Computed values

formula; space group; theory; result
GeBi₃SbTe₇; P3m1; rVV10; "unit-cell volume 412.2 Å³; number of formula units Z 1"
YZn2AlSi; Imm2; r2SCAN+rVV10; unit-cell volume (10 atoms) 173.8 Å³
MgZn3Hf4N8; C2; HSE06; "unit cell volume 435.7 Å³; number of formula units Z 2"
YLaSi₂O₇; C2; MACE-MPA-0 (machine-learned potential); "unit cell volume 310.1 Å³; number of atoms in the cell 22; volume per atom 14.10 Å³"